Simulation summary

Compound & Symmetry & System & Theory & Remark & Result \\
\hline
2H-MoS2 & P63/mmc & Ta on Mo's site next to a vacancy of Mo & r²SCAN & - & transition level above valence band (0/-1) -0.11 eV \\
BN & F-43m & C on N's site next to a vacancy of N & HSE & C_N–v_N can rearrange into a lower defect & transition level above valence band (+2/+1) 1.17 eV; transition level below conduction band (+2/+1) 4.63 eV; transition level above valence band (+1/0) 1.41 eV; transition level below conduction band (+1/0) 4.38 eV; transition level above valence band (0/-1) 5.30 eV; transition level below conduction band (0/-1) 0.49 eV \\
beta-Ga2O3 & #12 & Si dopant on a Ga site neighboring an O vacancy & PBE0 & Si_Ga–v_O(+3) has rearranged away from the named sites & transition level above valence band (+3/+1) 3.41 eV \\
monoclinic Bi1 La1 O4 & #15 & Bi self-interstitial & r2SCAN with HSE06 band edges & further charges may be stable & transition level above valence band (+3/+1) 1.90 eV \\
trigonal Ba3 Mg1 Nb2 O9 & #164 & Ti dopant on a Nb site & r2SCAN with HSE06 band edges & - & transition level above valence band (0/-1) 0.98 eV; transition level below conduction band (0/-1) 3.29 eV \\
4H-SiC & P63mc & K on Si's site, site 2a at 0 0 0 & HSE & - & transition level above valence band (+1/0) 1.16 eV; transition level below conduction band (+1/0) 1.99 eV; transition level above valence band (0/-1) 1.70 eV; transition level below conduction band (0/-1) 1.44 eV; transition level above valence band (-1/-2) 2.03 eV; transition level below conduction band (-1/-2) 1.11 eV \\
BaB2Se4 & Cc & B vacancy, site 4a at 0.31 0.14 0.59 & r2SCAN+rVV10 with HSE06 band edges & - & transition level above valence band (-2/-3) 2.43 eV; transition level below conduction band (-2/-3) 0.49 eV \\
SrZrF6 & Cmme & interstitial Sr & r2SCAN with HSE06 band edges & further charges may be stable & transition level above valence band (+2/+1) 6.90 eV; transition level below conduction band (+2/+1) 1.82 eV; transition level above valence band (+1/0) 7.81 eV; transition level below conduction band (+1/0) 0.91 eV \\